First-principles data

crystal	space group	case	functional	remark	result
Sr5In2Al3Sn	P-6m2, hexagonal	-	r²SCAN	-	5s-projected electron count per Sn site in the occupied bands 1.7; tin 5s band centre (filled states only, Fermi level at zero) -6.62 eV; 5p-projected electron count per Sn site in the occupied bands 4.1; tin 5p band centre (filled states only, Fermi level at zero) -1.16 eV
SrCu2SiS4	I-42m, tetragonal	-	r²SCAN	-	main Raman peak position 406 cm-1; area percentage of the strongest Raman peak 37; scattering efficiency per unit path length and solid angle of the strongest Raman peak 1300 ×10⁻⁹ per cm per sr; summed Raman efficiency ΣS_i (all peaks) 3400 ×10⁻⁹ per cm per sr; average electronic dielectric constant 6.30
(001)-oriented VCr2AlB4 surface	Pmmm, orthorhombic	half a plane of Al termination above Cr	r²SCAN	-	electron work function 4.20 eV
Sn4Ge2S3Te3	P2/m	at 1.5 GPa	r²SCAN	-	d_max from S to its first coordination shell 3.214 Å; ΔV/V -3.284 %
SnGe6Se8	R-3, rhombohedral	-	HSE	-	calculated band gap of the monolayer 1.24 eV
CdIn2SiO6	R3	+2.25% biaxial strain in the (0001) plane, other dimensions held	GGA-PBEsol	without LO-TO splitting	highest-frequency Γ mode without LO–TO splitting 639 cm-1
SrGa2O4	P21, monoclinic	gallium vacancy, at (0.29, 0.33, 0.81) on Wyckoff site 2a, growth optimized to form this defect	r2SCAN with HSE06 band edges	-	formation energy E_f of the defect with charge -3 for a Fermi level at the top of the valence band 13.10 eV
Ni5Ge3	Cmmm	-	r²SCAN	-	ρλ along the worst axis 15.1 ×10⁻¹⁶ Ω m²
PdSi64	P-43m, cubic	-	HSE	-	calculated energy band gap 1.12 eV
RaMn(AsO4)2	C2/m, monoclinic	-	r2SCAN+U	-	E above hull 0.0 meV/atom; ρ_calc 5.36 g/cm3; formation enthalpy with spin-orbit coupling -1.948 eV per atom
HfZr2Pd4As4	P1, triclinic	neutral zirconium vacancy (5-fold site), supercell size: 33 atoms	r²SCAN	-	D(E) averaged from about 0.4 eV below to about 0.4 eV above E_F 0.382 states/eV per atom
Li2ZnCl2Br2	Cmmm, orthorhombic	-	HSE	-	atomic volume 21.2 Å³ per atom